{"formula": "BaCuSn₂", "sg": "Cmcm", "xc": "DFT (PBE)", "unit cell volume (Z = 4) [Å³]": 447.4, "volume per atom [Å³]": 27.96}